DFT results

## R3m MoS<sub>2</sub>(0001) covered by Fm-3m BaSe(100)
r²SCAN+rVV10 with HSE06 band edges results
valence band lineup (BaSe measured from MoS<sub>2</sub>): 0.58 eV
conduction band lineup (BaSe measured from MoS<sub>2</sub>): 1.84 eV

## P4/nmm TmOI(001) covered by Fm-3m BaF<sub>2</sub>(111)
r²SCAN+rVV10 with HSE06 band edges results
remark: 4f levels left out
valence band lineup (BaF<sub>2</sub> measured from TmOI): -2.30 eV
conduction band lineup (BaF<sub>2</sub> measured from TmOI): 2.52 eV